DFT results

cubic cobalt antimony sulfide (space group P2₁3) | PBEsol, with HSE06's band energies | ambipolar charge-carrier mobility (μ_amb) 82 cm²/(V s)